Simulation summary

With PBEsol, we obtain for Pb4SbBr5 [C2/m, no. 12] a volume of the unit cell of 718.1 Å³ and a number of atoms in the cell of 20. Calculations on SrTiIrIn [F-43m, no. 216] with r2SCAN yield a volume of the unit cell (16 atoms) of 315.6 Å³. Calculations on Ga3P2Sb [I-4m2, no. 119] with RPBE yield a volume of the unit cell (Z = 2) of 295.1 Å³. Calculations on PdCl2 [R-3, no. 148] with PBE yield a volume of the unit cell (hexagonal axes, 54 atoms) of 1624 Å³.